{"compound": "Y9ON6F5", "space_group": "Cm", "method": "r2SCAN meta-GGA", "total magnetic moment [μB per formula unit]": 0.00}
{"compound": "β-calcium nitride", "method": "rev-vdW-DF2", "magnetic moment [μB/formula unit]": 0.00}
{"compound": "LuGeF7", "space_group": "P21", "method": "r2SCAN meta-GGA", "net moment per formula unit [μB]": 0.00}
{"compound": "NbCr2P", "space_group": "Cmcm, orthorhombic", "method": "r2SCAN meta-GGA", "magnetic moment [μB/formula unit]": 0.00}
{"compound": "Mg3WN4", "space_group": "I-43m, cubic", "method": "r2SCAN meta-GGA", "total magnetic moment [μB per formula unit]": 0.00}
{"compound": "Th3Ru", "space_group": "Pnma, orthorhombic", "method": "r2SCAN meta-GGA", "magnetic moment [μB per formula unit]": 0.00}
{"compound": "PdNi5", "space_group": "P-6m2, hexagonal", "method": "revPBE", "remark": "another spin order may be lower", "net magnetic moment [μB/formula unit]": 3.68}
{"compound": "K2PdC2", "space_group": "P-3m1, trigonal", "method": "HSE06 hybrid DFT", "net moment [μB/formula unit]": 0.00}